DFT results

formula; space group; functional; remark; result
Ga6N2As3Sb; Pmm2, orthorhombic; PET-OMat-S (machine-learned potential); -; "cell volume V 238.1 Å³; number of atoms in the cell 12"
Pb2TiSnO6; P4/mmm; MACE-MPA-0 (machine-learned potential); -; cell volume V (10 atoms) 132.4 Å³
Pt2NiCo5; P4/mmm, tetragonal; r2SCAN; -; "cell volume V 96.64 Å³; number of atoms in the cell 8"
A15 SnMo3; Pm-3n, cubic; r2SCAN; -; "cell volume V (Z = 2) 132.3 Å³; volume per atom 16.54 Å³"
SnTeSe; C2/m, monoclinic; PBE+D3(BJ); -; cell volume V (Z = 4) 330.6 Å³
alpha-calcium hydride; -; LDA; -; "cell volume V (12 atoms) 132.3 Å³; volume per atom 11.02 Å³"
In2SiSTe2; P3m1, trigonal; AM05; -; "cell volume V (6 atoms) 151.0 Å³; volume per atom 25.16 Å³"
NiPd2Ag2; P2/m, monoclinic; PBEsol; -; "cell volume V 146.0 Å³; number of atoms in the cell 10"
magnesium dititanate; Cmcm, orthorhombic; PBEsol; -; cell volume V (Z = 4) 418.5 Å³
epsilon-indium monoselenide; -; PBE+D3(BJ); -; cell volume V (Z = 4) 234.6 Å³
Sn8NiSr2; P4/mmm, tetragonal; r2SCAN; -; cell volume V (11 atoms) 287.2 Å³
V2LiO5; Pmn21, orthorhombic; r2SCAN+U; -; "cell volume V 188.8 Å³; number of atoms in the cell 16"
ordered Mg0.75Cd0.25Te0.25S0.75; R3m, rhombohedral; r2SCAN; -; cell volume V (hexagonal axes, 24 atoms) 617.7 Å³
BZrN2Cl; I-4m2, tetragonal; LDA; -; "cell volume V 132.2 Å³; number of atoms in the cell 10"
Tl2AgVS4; C2/c; r2SCAN+rVV10; -; "cell volume V 804.8 Å³; number of formula units Z 4"
Zn3BaSi; I4mm, tetragonal; r2SCAN; doubtful: two programs disagree under PBEsol; "cell volume V (10 atoms) 210.1 Å³; volume per atom 21.01 Å³"
Hg4Mg2SeTe5; Cm; r2SCAN; -; cell volume V (Z = 2) 809.3 Å³
NiAlMoW5; Pmm2, orthorhombic; PBEsol; -; "cell volume V 118.2 Å³; number of atoms in the cell 8"
PtSiP; P21; r2SCAN; -; "cell volume V 194.0 Å³; number of formula units Z 4"
ordered ZnGa0.5Al0.5; C2/m, monoclinic; PBEsol; -; cell volume V (8 atoms) 123.3 Å³
Co2Rh2Mo3Ta; Fmm2, orthorhombic; GAM; -; "cell volume V 453.8 Å³; number of formula units Z 4"
Au2Mo; P6/mmm, hexagonal; MACE-MPA-0 (machine-learned potential); -; "cell volume V 50.87 Å³; number of atoms in the cell 3"
PbV5; Cmmm, orthorhombic; HSE06; -; "cell volume V (12 atoms) 175.4 Å³; volume per atom 14.61 Å³"
Ga4Au5Sr2; Fmmm, orthorhombic; r2SCAN; -; "cell volume V 958.8 Å³; number of atoms in the cell 44"
V10Si3O16; R-3m, rhombohedral; r2SCAN+U; -; "cell volume V (hexagonal axes, 87 atoms) 885.7 Å³; volume per atom 10.18 Å³"
diamond cubic lead; -; r2SCAN; -; "cell volume V 333.1 Å³; number of atoms in the cell 8"
WCsO2F3; Ima2, orthorhombic; r2SCAN; -; "cell volume V 509.6 Å³; number of atoms in the cell 28"
nitinol; Pnma, orthorhombic; r2SCAN; -; "cell volume V 106.9 Å³; number of atoms in the cell 8"
LaInZnTe3; Cmcm; r2SCAN; -; "cell volume V 826.9 Å³; number of atoms in the cell 24"
AlZnAg2Sc4; R-3m, rhombohedral; PET-OMat-S (machine-learned potential); -; "cell volume V (hexagonal axes, Z = 3) 478.0 Å³; volume per atom 19.92 Å³"
RuTiO4; P21/c, monoclinic; r2SCAN+U; -; cell volume V (Z = 2) 126.6 Å³
Sr4As3PF4; Cm, monoclinic; r2SCAN+D3(BJ); -; "cell volume V (24 atoms) 480.0 Å³; volume per atom 20.00 Å³"